DFT results

MnOs (Pnma); r2SCAN; ρ_calc 15.13 g/cm^3; cohesion energy 5.71 eV per atom; DOS at E_F 0.70 per eV per atom
cubic Ho3In (No. 221); r2SCAN; ρ_calc 9.12 g/cm^3; DOS at E_F 0.80 per eV per atom
monoclinic HgO7U2 (No. 12); r2SCAN+rVV10; ρ_calc 9.92 g/cm^3; energy relative to competing phases 12 meV per atom; cohesion energy 5.94 eV per atom
trigonal CNaS2Zr2 (No. 164); r2SCAN; ρ_calc 4.55 g/cm^3; energy relative to competing phases 1 meV per atom; cohesion energy 5.88 eV per atom; DOS at E_F 0.19 per eV per atom
monoclinic Cl4FeRb (No. 11); r2SCAN+U+rVV10; ρ_calc 2.72 g/cm^3
monoclinic F2Li5Nb3O6 (No. 8), NSP calculation; r2SCAN; ρ_calc 4.44 g/cm^3; cohesion energy 5.53 eV per atom
hexagonal BeN3Ti2 (No. 186); r2SCAN+rVV10; ρ_calc 4.49 g/cm^3; cohesion energy 6.33 eV per atom; DOS at E_F 0.24 per eV per atom
rhombohedral PbSe2Sn (No. 160); r2SCAN+rVV10; ρ_calc 6.52 g/cm^3; energy relative to competing phases 160 meV per atom; cohesion energy 3.41 eV per atom
hexagonal Cl3Th (No. 193); r2SCAN+rVV10; ρ_calc 4.56 g/cm^3; energy relative to competing phases 159 meV per atom; cohesion energy 4.84 eV per atom
orthorhombic Pa2Pt2Sn (No. 65); r2SCAN; ρ_calc 14.74 g/cm^3; energy relative to competing phases 35 meV per atom; cohesion energy 6.38 eV per atom; DOS at E_F 0.91 per eV per atom
rhombohedral Ag3CsRb2Sb2 (No. 166), NSP calculation; r2SCAN; ρ_calc 5.18 g/cm^3; cohesion energy 2.42 eV per atom
tetragonal AgAlH4 (No. 82); r2SCAN; ρ_calc 2.83 g/cm^3; energy relative to competing phases 158 meV per atom; cohesion energy 2.52 eV per atom
tetragonal ClILu2O2 (No. 99); rev-vdW-DF2; ρ_calc 7.50 g/cm^3; energy relative to competing phases 46 meV per atom
monoclinic As2Se3 (P21/c); r2SCAN+rVV10; ρ_calc 4.91 g/cm^3; energy relative to competing phases -34 meV per atom; cohesion energy 2.98 eV per atom [experiment: density = 4.85 g/cm³ (monoclinic, single crystal, 293 K); As2Se3 (phase not stated): cohesive energy = 2.93 eV per atom (heats of formation)]
cubic B6Co8Cu3Ni12 (No. 225); PBEsol; ρ_calc 8.65 g/cm^3; DOS at E_F 1.09 per eV per atom
monoclinic GeNa2O4Zn (No. 7); PBE; ρ_calc 3.72 g/cm^3; energy relative to competing phases -21 meV per atom; cohesion energy 4.15 eV per atom
tetragonal Ca5Pt2Sb (No. 140); r2SCAN; ρ_calc 5.38 g/cm^3; energy relative to competing phases 12 meV per atom; cohesion energy 4.01 eV per atom; DOS at E_F 0.55 per eV per atom
monoclinic AgCuF6Rb (No. 15); r2SCAN+rVV10; ρ_calc 4.62 g/cm^3; cohesion energy 3.43 eV per atom
ThSe (Fm-3m); r2SCAN+rVV10; ρ_calc 9.95 g/cm^3; cohesion energy 6.27 eV per atom; DOS at E_F 0.71 per eV per atom [experiment: density = 10.18 g/cm³ (NaCl type, X-ray density, X-ray diffraction)]
cubic BeO4V2 (No. 227); PBE; ρ_calc 4.66 g/cm^3; energy relative to competing phases 32 meV per atom; cohesion energy 6.23 eV per atom; DOS at E_F 0.38 per eV per atom
Mg2ScTaO6 (R-3); r2SCAN+rVV10; ρ_calc 5.62 g/cm^3; energy relative to competing phases 21 meV per atom; cohesion energy 6.64 eV per atom
β-cristobalite-type GeO2 (No. 122); PBEsol; ρ_calc 3.594 g/cm^3; a 5.078 Å; lattice constant c 7.498 Å [experiment: GeO2 (phase not stated): density = 4.28 g/cm³]
orthorhombic Ge4ScTh (No. 38); r2SCAN; ρ_calc 7.47 g/cm^3; energy relative to competing phases 39 meV per atom; cohesion energy 4.84 eV per atom; DOS at E_F 0.32 per eV per atom
hexagonal Gd3Ir2RhSn3 (No. 189); r2SCAN; ρ_calc 11.38 g/cm^3; energy relative to competing phases -2 meV per atom; cohesion energy 5.50 eV per atom; DOS at E_F 0.65 per eV per atom
cubic AgAuZn2 (No. 225); r2SCAN; ρ_calc 11.66 g/cm^3; energy relative to competing phases -10 meV per atom; cohesion energy 2.47 eV per atom; DOS at E_F 0.23 per eV per atom
Cs2CdZn3Bi4 (Ibam); r2SCAN+rVV10; ρ_calc 7.23 g/cm^3; cohesion energy 2.06 eV per atom; DOS at E_F 0.20 per eV per atom
YbBeSi (P63/mmc); r2SCAN; ρ_calc 6.63 g/cm^3; cohesion energy 4.02 eV per atom; DOS at E_F 1.44 per eV per atom
orthorhombic Ge2K2O9Pb2 (No. 63); r2SCAN; ρ_calc 5.53 g/cm^3; energy relative to competing phases 47 meV per atom; cohesion energy 4.22 eV per atom
tetragonal LaOF (P4/nmm); r2SCAN; ρ_calc 5.97 g/cm^3; energy relative to competing phases -58 meV per atom; cohesion energy 6.71 eV per atom [experiment: LaOF (phase not stated): density = 6.02 g/cm³]
P2-type K2Mg2O6Te; r2SCAN+rVV10; ρ_calc 3.94 g/cm^3; energy relative to competing phases 15 meV per atom; cohesion energy 4.42 eV per atom
NaPbGdCl6 (P-1); r2SCAN; ρ_calc 4.07 g/cm^3; energy relative to competing phases 8 meV per atom; cohesion energy 3.83 eV per atom
tetragonal In2Te4Zn (No. 111); r2SCAN+rVV10; ρ_calc 5.71 g/cm^3; cohesion energy 2.90 eV per atom [experiment: In2Te4Zn (defect chalcopyrite, I-4): density = 5.83 g/cm³]